Calculated properties

Ba3Pd2As4 [C2/m] | r2SCAN+rVV10 | absorption of a small sphere in water (400 to 700 nm) 14 μm²/μm³ | absorption of a small sphere in water (700 to 1350 nm) 4.6 μm²/μm³
Sc3TaRh4 [P4/mmm] | DFT-r2SCAN | absorption of a small sphere in water (400 to 700 nm) 19 μm²/μm³ | absorption of a small sphere in water (700 to 1350 nm) 5.8 μm²/μm³